Computed values

When NNaOSi in R3m is calculated with revPBE, the V/N is 19 A^3/atom.

We ran hybrid DFT (HSE06) on CoLuTe in F-43m and found that its calculated lowest direct bandgap is 1.37 eV.

We ran an optimally tuned hybrid (PBE-based, with a spin-orbit correction) on AgKO in I4/mmm and found that its calculated optimally tuned hybrid-functional separation between the lowest direct gap and the fundamental gap is 0.00 eV.

When BaMg2Sb2 in P-3m1 (using the BaMg2Bi2 cell parameters) is calculated with PET-OMAD-S (machine-learned potential), the single-crystal elastic constant C44 is 23.43 GPa, the Poisson's ratio νH in the Hill approximation is 0.205, the isotropic aggregate VP is 3.674 km s⁻¹, the transverse sound velocity vt of the polycrystalline aggregate is 2.237 km s⁻¹ and the Debye temperature (elastic) is 228.4 K.